Computed values

With r²SCAN, we obtain for trigonal Sr3Fe2IrO9 (space group P-3m1) a θCW of -936 K.
With r2SCAN with spin–orbit coupling, we obtain for monoclinic MgIn2Te2Se2 (space group C2) an intrinsic charge-carrier density (ni, 900 K) of 4.2e+15 cm⁻³.
Calculations on orthorhombic ordered GeSe0.5S0.5 (space group Pmc21) with r2SCAN with spin–orbit coupling yield a SOC-induced valence-band spin splitting of 12 meV, a linear spin-splitting coefficient for holes of 0.14 eV Å, a conduction-band spin splitting Δc of 2 meV and a spin-splitting parameter α of the conduction band of 0.05 eV Å.
Calculations on orthorhombic AgAu (space group Pmma) with r²SCAN yield an optical reflectivity at a wavelength of 589 nm of 86.58 %, an extinction coefficient at 589 nm of 3.578 and an extinction coefficient at 193 nm of 1.225.
Calculations on orthorhombic Sc6Rh5Sn (space group Immm) with r²SCAN yield an unscreened plasma frequency of 3.67 eV, an rms electron group velocity at EF of 4.89 ×10⁵ m/s, a product of resistivity and mean free path of 18.8 ×10⁻¹⁶ Ω m², a plasma frequency along the direction where it is lowest of 3.62 eV, a maximum plasma frequency of 3.71 eV and a best-axis ρλ of 18.3 ×10⁻¹⁶ Ω m².
Calculations on a gold atom occupying a palladium lattice site (AuPd) in tetragonal PdNiGe (space group P4/nmm) (12.5% Au doping) with r2SCAN+SOC yield a D(E) averaged from about 0.4 eV below to about 0.4 eV above EF of 0.292 states/eV per atom.
Calculations on tetragonal Ti2TaIr (space group P42/mmc) with r²SCAN yield a K0 of 205 GPa.
Calculations on tetragonal Sc5Sb4Te (space group I4/m) with r²SCAN yield an unscreened plasma energy ħω_pl of 3.2 eV, a r.m.s. band velocity at the Fermi level of 0.61 ×10⁶ m/s, an electronic density of states N(EF) for both spin directions of 0.26 per eV per atom, an electron–phonon coupling constant λ of 0.14, a λtr of 0.18 and a λtr-weighted median phonon energy of 23 meV.
Calculations on tetragonal Ba2LuO3Br (space group P4/nmm) with PBEsol yield a lowest optical phonon frequency at Γ (imaginary shown as negative) of 35.42 cm^-1, a ⟨ε∞⟩ of 4.220, a long-wavelength refractive index n∞ averaged over polarisation directions of 2.054 and an optical anisotropy Δn (ne − no) of 0.038.
Calculations on tetragonal ordered TaW0.8Mo0.2 (space group P4/mmm) (uniaxial [110] strain of -3%) with WC yield a calculated bandgap energy of 0.0 eV.
Calculations on triclinic BaV8O16 (space group P-1) (gap: own, wavelength: 365, period: 100, width: 30, height: 150) with Meep, on r2SCAN+U yield a wire-grid polarizer extinction ratio at 365 nm of 9.0 dB and a pass-axis transmittance of the wire grid at 365 nm of 81 %.
With r2SCAN+rVV10, we obtain for the P-31m BaSb2O6(11-20)/P-4m2 AlInAs2(001) [zincblende (100)] interface a work of separation (WoS) of 0.77 J/m2, a minimum interfacial distance of 2.13 angstrom and an interface dipole Δ of 0.08 eV.